DFT (r2SCAN) run on FeAgOSe (P4/nmm, No. 129) finished: unit cell volume = 136.2 Å³, number of formula units Z = 2
DFT (r2SCAN) run on Ga10PdCe2 (I4/mmm, No. 139) finished: unit cell volume = 500.8 Å³, number of atoms in the cell = 26, volume per atom = 19.26 Å³
r2SCAN+rVV10 run on Cu4MnSe4 (I-42m) finished: cell volume V (18 atoms) = 343.3 Å³
PET-OMAD-S (machine-learned potential) run on Al4Ga2Ba (Cmmm, No. 65) finished: volume of the conventional unit cell (Z = 2) = 288.1 Å³, volume per atom = 20.58 Å³
DFT (r2SCAN) run on Zr2Co3Ni (R-3m) finished: unit cell volume (hexagonal axes, Z = 3) = 241.7 Å³
r2SCAN+rVV10 run on IrPbKH6 (F-43m, No. 216) finished: unit cell volume = 446.3 Å³, number of atoms in the cell = 36
DFT (r2SCAN) run on Co2MgSc2 (Immm, No. 71) finished: conventional cell volume (10 atoms) = 169.8 Å³
r2SCAN+U run on CrKP4O12 (C2/m, No. 12) finished: cell volume V = 1051 Å³, number of atoms in the cell = 72
DFT (r2SCAN) run on inverse perovskite AlTi3N finished: volume of the conventional unit cell (5 atoms) = 69.45 Å³
DFT (LDA) run on InNiBa (P-6m2, No. 187) finished: unit-cell volume = 78.69 Å³, number of formula units Z = 1
r2SCAN+U run on Fe3Ni2F10 (C2/m, No. 12) finished: unit cell volume (Z = 2) = 351.6 Å³
AM05 run on L12 trinickel aluminide finished: cell volume V = 43.50 Å³, number of formula units Z = 1
rev-vdW-DF2 run on SiSbH (R3m) finished: volume of the conventional unit cell (hexagonal axes) = 207.5 Å³, number of formula units Z = 3
DFT (PBEsol) run on ordered Hf0.5Ti0.5O2 (Pmn2_1, No. 31) finished: cell volume (12 atoms) = 222.3 Å³, volume per atom = 18.53 Å³
hybrid DFT (HSE06) run on C2GeSi5 (P3m1, No. 156) finished: volume of the unit cell = 118.9 Å³, number of formula units Z = 1
DFT (PBE) run on GaAl2P2As (Imm2, No. 44) finished: unit cell volume (Z = 2) = 262.7 Å³
PET-MAD-S 1.6 (machine-learned potential) run on Hg2SSe (Pmc2_1, No. 26) finished: cell volume = 223.6 Å³, number of formula units Z = 2
DFT (r2SCAN) run on HfAl2Si (Cmcm) finished: unit cell volume = 261.2 Å³, number of formula units Z = 4
BEEF-vdW run on Cu2SiTe3 (Cm, No. 8) finished: unit cell volume (Z = 2) = 329.3 Å³
DFT (r2SCAN) run on Co6W (I4/mmm, No. 139) finished: unit cell volume = 162.7 Å³, number of formula units Z = 2
rVV10 run on ordered SnS0.5Te1.5 (Cm, No. 8) finished: cell volume (12 atoms) = 417.6 Å³
DFT (r2SCAN) run on LuMnCo (Imma) finished: volume of the conventional unit cell (Z = 4) = 194.3 Å³
DFT (r2SCAN) run on ordered CdSe0.5S0.5 (P-4m2, No. 115) finished: unit-cell volume (4 atoms) = 108.5 Å³
DFT (r2SCAN) run on Ga2AlAs3 (Cc) finished: conventional cell volume = 547.3 Å³, number of formula units Z = 4